First-principles data

[r2SCAN, for the best-conducting or the mean polarisation] orthorhombic bismuth manganite (remark: above a zero of ε1 at 0.89 eV that is too damped to count): energy of the lowest plasmon for the best-conducting or the mean polarisation = 10.77 eV
[r2SCAN+rVV10, for the best-conducting or the mean polarisation] cubic In3Se4 [P-43m]: energy of the lowest plasmon for the best-conducting or the mean polarisation = 1.22 eV
[r2SCAN, for the best-conducting or the mean polarisation] orthorhombic CoScGe [Pnma] (remark: above a zero of ε1 at 0.20 eV that is too damped to count): energy of the lowest plasmon for the best-conducting or the mean polarisation = 17.09 eV
[r2SCAN, for the best-conducting or the mean polarisation] tetragonal In8PdSc2 [P4/mmm]: energy of the lowest plasmon for the best-conducting or the mean polarisation = 12.12 eV